formula, symmetry, functional, result
TiGeO4, Pmc21, r²SCAN, conventional cell volume 151.7 Å³; number of atoms in the cell 12
Fe3W2Sb, #194, GGA-PBEsol, cell volume 160.9 Å³; number of atoms in the cell 12; volume per atom 13.40 Å³
BeCo2Si, #123, r²SCAN, cell volume V 37.60 Å³; number of formula units Z 1
GeSc2SeTe3, #44, r²SCAN, cell volume V (Z = 2) 391.8 Å³; volume per atom 27.99 Å³
La2SeSPo, #8, DFT-LDA, unit cell volume (10 atoms) 308.1 Å³; volume per atom 30.81 Å³
Bi2Ag4Mg, #136, r2SCAN+rVV10, cell volume (Z = 2) 313.9 Å³
wurtzite HgTe, P63mc, PET-OMat-S (machine-learned potential), conventional cell volume 148.1 Å³; number of atoms in the cell 4
ZrTa2Si6, #21, TPSS, unit cell volume (Z = 2) 269.2 Å³